Formula	Symmetry	Case	Theory	Result
Ba₂Sb₄SiS₁₀	P4₂/mbc	-	r2SCAN+rVV10	cell volume per atom 25.6 Å³/atom
Y₃IrO₆ (yttrium iridium oxide)	R3̄	-	r²SCAN	r2SCAN-BTE phonon thermal conductivity at 300 K, maximised over all directions 9.50 W m-1 K-1
Ti₄C₂SbS	P6̄m2	-	r²SCAN	K0 163 GPa
MnCo5Ga4	P4/mmm	-	MACE-MPA-0 (machine-learned potential)	K0 172 GPa
BiMnVO₅ (bismuth manganese vanadium oxide)	P1̄	-	r2SCAN+U	abs(m_spin) on Mn (SOC) 4.01 μ_B
Zr₃AlCN	P3̄m1	Sn dopant on a Zr site (next to 3 C), sublattice concentration 1/18	r²SCAN	unit-cell parameter a 3.275 angstrom; cell parameter along the c axis 19.91 angstrom; mean dopant–neighbour distance over the 3 closest atoms 2.396 angstrom; change in average atomic volume -0.276 %
BaIn₂P₂ (barium indium phosphide)	P6₃/mmc	-	G0W0 from r2SCAN, with spin-orbit coupling where it matters, at 300 K	p-type DOS effective mass md* at the G₀W₀ level 0.23 mₑ
Ba6Lu2W3O18	R-3m	-	r²SCAN	phonon cutoff frequency 853 cm-1; maximum longitudinal phonon frequency at the Gamma point 853 cm-1; average phonon wavenumber 301 cm-1; equivalent Debye temperature for the first phonon frequency moment 577 K; max. phononic bandgap width 82 cm-1; zero-point energy (ZPE) 55.9 meV/atom
RbSrSb (rubidium strontium antimonide)	P6₃/mmc	-	PBEsol	density 4.568 g/cm^3; average nearest-neighbor distance 3.457 angstrom; unit-cell parameter a 5.871 angstrom; cell parameter along the c axis 7.181 angstrom; mean distance d_avg of the 14 nearest atoms from the Rb site 3.801 angstrom
I4mm BaSrTi2O6(110) [perovskite (100)] on Pm-3m KTaO3(100)	-	-	r2SCAN+rVV10 with HSE06 band edges	hole barrier from BaSrTi₂O₆ into KTaO₃ 0.81 eV; electron barrier from KTaO₃ into BaSrTi₂O₆ 0.69 eV
WRu₃Ga₂ intermetallic	P4/mmm	-	r²SCAN	C11 318 GPa; C12 201 GPa; C13 210 GPa; C33 362 GPa; C44 118 GPa; C66 134 GPa
Sr₂PdCu₃Ge₄ (strontium palladium copper germanide)	P4̄m2	-	r²SCAN	ε″ (interband, 0.5 eV) 61; ε″ (interband, 0.75 eV) 43; ε″ (interband, 1 eV) 29; ε″ (interband, 1.25 eV) 27; ε″ (interband, 1.5 eV) 18; ε″ (interband, 2 eV) 9.0